First-principles data

Crystal, Method, Remark, Electron injection barrier [eV], Hole injection barrier [eV]
Fm-3m TiN(100) on I-4 BPO4(100), r2SCAN+rVV10 with HSE06 band edges, this method failed a lab check: a barrier's change between two metals on one substrate, 3.54, 6.10
"BaSi–Si(111) interface, with interfacial Be", r2SCAN with HSE06 band edges, this method failed its lab check, 0.71, 0.41
PdGe–AlGaSb2(001) interface, r2SCAN with HSE06 band edges, this method failed a lab check: a barrier's change between two contacts on one III–V crystal; this method failed a lab check: a barrier's change between two nitrides or other such compounds on Si or Ge, 0.51, 0.34
NbRuSb(110) contacted by TiN(100), r2SCAN+rVV10 with HSE06 band edges, this method failed a lab check: a barrier's change between two metals on one substrate, 0.462, 0.532